First-principles data

According to r2SCAN, Y₂Cd₃Pb₃ [Pmmm] has a distance to the convex hull of 8 meV per atom, a cohesion energy of 2.88 eV per atom, a total density of states (TDOS) at EF of 0.43 per eV per atom, an unrenormalized Sommerfeld coefficient γ0 of 8.08 mJ/(mol K²), a density ρ of 9.19 g/cm3 and a ΔHf (incl. SOC) of -0.398 eV per atom.

At the PBEsol+DMFT level, δ′-Ti2N [I41/amd] (-3% biaxial strain in the (100) plane) shows an electronic specific heat coefficient Cel/T of 4.113 mJ/(mol K²).

According to PBEsol+DMFT, T′-lanthanum cuprate (La2CuO4) [I4/mmm] (+2% isotropic strain within the (110) plane) (remark: doubtful: the run may have ended in a false, metastable or unconverged electronic or spin state) has an electronic specific heat coefficient Cel/T of 2.401 mJ/(mol K²).

At the r2SCAN level, NbV₄Fe₅ [P4/mmm] shows a distance to the convex hull of 79 meV per atom, a cohesion energy of 4.87 eV per atom, a total density of states (TDOS) at EF of 0.77 per eV per atom, an unrenormalized Sommerfeld coefficient γ0 of 18.2 mJ/(mol K²) and a density ρ of 7.33 g/cm3.

According to r2SCAN, TiPd3Sn [Cmcm] has a distance to the convex hull of 0.0 meV per atom, a cohesion energy of 4.68 eV per atom, a total density of states (TDOS) at EF of 0.40 per eV per atom, an unrenormalized Sommerfeld coefficient γ0 of 4.65 mJ/(mol K²), a density ρ of 10.04 g/cm3 and a ΔHf (incl. SOC) of -0.626 eV per atom.

At the r2SCAN level, Zn-substituted Au₅Sn (10 of 20 Au sites) (remark: it fails the test of stability) shows a ΔV/V on formation from the elements of 2.71 %, an energy of formation ΔEf of -0.130 eV/atom and a decomposition energy (compound minus competing phases) of 0.072 eV/atom.

According to r2SCAN, amorphous W74N21Al5 (remark: a learned potential made the glass) has a vibrational entropy at 300 K of 3.72 k_B per atom and a ZPVE of 43.2 meV per atom.

At the PET-OMAD-S (machine-learned potential) level, HfSnO₄ [Pmn2₁] shows a lowest zone-centre optic mode frequency (negative when imaginary) of 82.40 cm^-1, a mean coefficient of linear thermal expansion at T = 300 K of 10.09 10⁻⁶/K, a macroscopic Grüneisen parameter at 300 K of 1.862, a heat capacity at 300 K under constant pressure of 115.98 J/(mol K) and an absolute entropy at 298.15 K of 114.42 J/(mol K).

According to r2SCAN, Rh₄AuAl₅ [P4/mmm] has a distance to the convex hull of 34 meV per atom, a cohesion energy of 5.30 eV per atom, a total density of states (TDOS) at EF of 0.25 per eV per atom, an unrenormalized Sommerfeld coefficient γ0 of 5.9 mJ/(mol K²), a density ρ of 8.96 g/cm3 and a ΔHf (incl. SOC) of -0.983 eV per atom.

At the r2SCAN level, Sr₂InGeS₅ [Cmc2₁] shows a distance to the convex hull of 63 meV per atom, a cohesion energy of 4.13 eV per atom, a total density of states (TDOS) at EF of 0.06 per eV per atom, an unrenormalized Sommerfeld coefficient γ0 of 1.26 mJ/(mol K²) and a density ρ of 4.07 g/cm3.

At the r2SCAN level, SrZnGaGe₂ [I-4m2] shows a distance to the convex hull of 74 meV per atom, a cohesion energy of 3.12 eV per atom, a total density of states (TDOS) at EF of 0.24 per eV per atom, an unrenormalized Sommerfeld coefficient γ0 of 2.90 mJ/(mol K²) and a density ρ of 5.75 g/cm3.

At the r2SCAN level, Ta4AlC3 [P63/mmc] shows a distance to the convex hull of 4 meV per atom, a cohesion energy of 7.94 eV per atom, a total density of states (TDOS) at EF of 0.35 per eV per atom, an unrenormalized Sommerfeld coefficient γ0 of 6.64 mJ/(mol K²), a density ρ of 12.78 g/cm3 and a ΔHf (incl. SOC) of -0.655 eV per atom. Measurements on Ta4AlC3 (P63/mmc) find a density of 12.92 g/cm³ (α, theoretical density from lattice parameters).

At the r2SCAN level, LaCu2SnSb [P4/nmm] shows a distance to the convex hull of 17 meV per atom, a cohesion energy of 4.10 eV per atom, a total density of states (TDOS) at EF of 0.10 per eV per atom, an unrenormalized Sommerfeld coefficient γ0 of 1.20 mJ/(mol K²), a density ρ of 7.82 g/cm3 and a ΔHf (incl. SOC) of -0.595 eV per atom.

At the r2SCAN level, Sc₃Fe [Immm] shows a distance to the convex hull of 123 meV per atom, a cohesion energy of 4.13 eV per atom, a total density of states (TDOS) at EF of 0.81 per eV per atom, an unrenormalized Sommerfeld coefficient γ0 of 7.64 mJ/(mol K²) and a density ρ of 3.86 g/cm3.

According to r2SCAN, Nb2MnRh5 [Pbam] has a distance to the convex hull of 0.0 meV per atom, a cohesion energy of 5.95 eV per atom, a total density of states (TDOS) at EF of 0.46 per eV per atom, an unrenormalized Sommerfeld coefficient γ0 of 8.72 mJ/(mol K²) and a density ρ of 10.71 g/cm3.

According to PBEsol+DMFT, CoNi₇B₄ [Amm2] has an electronic specific heat coefficient Cel/T of 27.58 mJ/(mol K²).